First-principles data

Within r2SCAN+rVV10, amorphous As31Ge28Se25Te16 (remark: a learned potential made the glass) is found to have a S<sub>vib</sub> at T = 300 K of 4.87 k_B per atom and a zero-point energy of 26.6 meV atom⁻¹.

ZrGaAl<sub>6</sub> (Cmmm) was studied in r2SCAN, where its energy above hull (E<sub>hull</sub>) equals 121 meV atom⁻¹, its cohesive energy E<sub>c</sub> equals 3.91 eV atom⁻¹, its DOS at E<sub>F</sub> equals 0.37 per eV per atom, its band value of the electronic specific heat coefficient equals 7.04 mJ/(mol K²) and its crystallographic density D<sub>x</sub> equals 3.95 g/cm3.

Sc<sub>3</sub>SiSe<sub>2</sub> (C2/c) was studied in r2SCAN, where its constant-volume heat capacity (Cv, 50 K) equals 30.0 J/(mol K), its constant-volume heat capacity (Cv, 100 K) equals 82.8 J/(mol K), its constant-volume heat capacity (Cv, 200 K) equals 125.4 J/(mol K), its constant-volume heat capacity (Cv, 298 K) equals 138.0 J/(mol K), its constant-volume heat capacity (Cv, 600 K) equals 146.4 J/(mol K) and its constant-volume heat capacity (Cv, 1000 K) equals 148.8 J/(mol K).

Within PBEsol, Ti<sub>2</sub>TaAl<sub>5</sub> (Pmmm) is found to have a lowest q = 0 optical phonon frequency ν<sub>opt</sub> (minus sign if imaginary) of 143.2 1/cm, an isotropically averaged linear thermal expansion coefficient (TEC) at 300 K of 9.324 ppm/K, a mode-averaged Grüneisen parameter at T = 300 K of 1.498, a Cp (300 K) of 181.28 J/(mol K) and a 298.15 K entropy of 194.96 J/(mol K).

Fe10O11 (P-1) was studied in r2SCAN+U, where its constant-volume heat capacity (Cv, 50 K) equals 50 J/(mol K), its constant-volume heat capacity (Cv, 100 K) equals 178 J/(mol K), its constant-volume heat capacity (Cv, 200 K) equals 357 J/(mol K), its constant-volume heat capacity (Cv, 298 K) equals 433 J/(mol K), its constant-volume heat capacity (Cv, 600 K) equals 498 J/(mol K) and its constant-volume heat capacity (Cv, 1000 K) equals 514 J/(mol K).

La<sub>6</sub>Bi<sub>3</sub>As<sub>2</sub>Te (C2/m) was studied in r2SCAN+rVV10, where its energy above hull (E<sub>hull</sub>) equals 26 meV atom⁻¹, its cohesive energy E<sub>c</sub> equals 5.04 eV atom⁻¹, its DOS at E<sub>F</sub> equals 0.24 per eV per atom, its band value of the electronic specific heat coefficient equals 6.8 mJ/(mol K²), its crystallographic density D<sub>x</sub> equals 7.19 g/cm3 and its formation enthalpy with spin-orbit coupling equals -1.569 eV atom⁻¹.

Within r2SCAN, Y<sub>5</sub>RhGa<sub>2</sub> (Pbam) is found to have an energy above hull (E<sub>hull</sub>) of 30 meV atom⁻¹, a cohesive energy E<sub>c</sub> of 4.59 eV atom⁻¹, a DOS at E<sub>F</sub> of 0.68 per eV per atom, a band value of the electronic specific heat coefficient of 12.72 mJ/(mol K²) and a crystallographic density D<sub>x</sub> of 5.65 g/cm3.

Within r2SCAN, BaSm2PdO5 (P4/mbm) is found to have a constant-volume heat capacity (Cv, 50 K) of 44.1 J/(mol K), a constant-volume heat capacity (Cv, 100 K) of 102.6 J/(mol K), a constant-volume heat capacity (Cv, 200 K) of 162.0 J/(mol K), a constant-volume heat capacity (Cv, 298 K) of 188.1 J/(mol K), a constant-volume heat capacity (Cv, 600 K) of 213.3 J/(mol K) and a constant-volume heat capacity (Cv, 1000 K) of 220.5 J/(mol K).

Within r2SCAN+U, FeInTeO6 (P42nm) is found to have a vibrational entropy at 50 K of 7.2 J/(mol K), a vibrational entropy at 100 K of 34.2 J/(mol K), a vibrational entropy at 200 K of 99.0 J/(mol K), a vibrational entropy at 298 K of 158.4 J/(mol K), a vibrational entropy at 600 K of 290.7 J/(mol K) and a vibrational entropy at 1000 K of 399.6 J/(mol K).

Within PBEsol+DMFT, Co<sub>2</sub>S (Cmcm) ([001], [100] shear strain component = +3%) is found to have an electronic specific heat coefficient C<sub>el</sub>/T of 9.000 mJ/(mol K²).

Within r2SCAN, zinc monoarsenide (ZnAs) (Imm2) is found to have an energy above hull (E<sub>hull</sub>) of 88 meV atom⁻¹, a cohesive energy E<sub>c</sub> of 2.30 eV atom⁻¹, a DOS at E<sub>F</sub> of 0.25 per eV per atom, a band value of the electronic specific heat coefficient of 1.20 mJ/(mol K²) and a crystallographic density D<sub>x</sub> of 5.72 g/cm3.

Within r2SCAN, RbEu(SO<sub>4</sub>)<sub>2</sub> (C2/c) is found to have a constant-volume heat capacity (Cv, 50 K) of 54 J/(mol K), a constant-volume heat capacity (Cv, 100 K) of 107 J/(mol K), a constant-volume heat capacity (Cv, 200 K) of 164 J/(mol K), a constant-volume heat capacity (Cv, 298 K) of 202 J/(mol K), a constant-volume heat capacity (Cv, 600 K) of 259 J/(mol K) and a constant-volume heat capacity (Cv, 1000 K) of 282 J/(mol K).

Within r2SCAN, HfPd9Ga2 (P4/mmm) is found to have an energy above hull (E<sub>hull</sub>) of 24 meV atom⁻¹, a cohesive energy E<sub>c</sub> of 4.70 eV atom⁻¹, a DOS at E<sub>F</sub> of 0.56 per eV per atom, a band value of the electronic specific heat coefficient of 16.0 mJ/(mol K²), a crystallographic density D<sub>x</sub> of 11.72 g/cm3 and a formation enthalpy with spin-orbit coupling of -0.616 eV atom⁻¹.

Sr<sub>6</sub>FeRu<sub>2</sub>O<sub>12</sub> (C2/m) was studied in r2SCAN+U, where its energy above hull (E<sub>hull</sub>) equals 0.0 meV atom⁻¹, its DOS at E<sub>F</sub> equals 0.25 per eV per atom, its band value of the electronic specific heat coefficient equals 12.2 mJ/(mol K²) and its crystallographic density D<sub>x</sub> equals 5.60 g/cm3.

CrB-type ZrAl (Cmcm) was studied in r2SCAN, where its lowest q = 0 optical phonon frequency ν<sub>opt</sub> (minus sign if imaginary) equals 132.0 1/cm, its isotropically averaged linear thermal expansion coefficient (TEC) at 300 K equals 7.713 ppm/K, its mode-averaged Grüneisen parameter at T = 300 K equals 1.348, its Cp (300 K) equals 46.50 J/(mol K) and its 298.15 K entropy equals 56.56 J/(mol K).

La<sub>8</sub>Pd<sub>4</sub>O<sub>21</sub> (P6<sub>3</sub>cm) was studied in r2SCAN, where its energy above hull (E<sub>hull</sub>) equals 10 meV atom⁻¹, its cohesive energy E<sub>c</sub> equals 5.73 eV atom⁻¹, its DOS at E<sub>F</sub> equals 0.58 per eV per atom, its band value of the electronic specific heat coefficient equals 44.9 mJ/(mol K²) and its crystallographic density D<sub>x</sub> equals 6.79 g/cm3.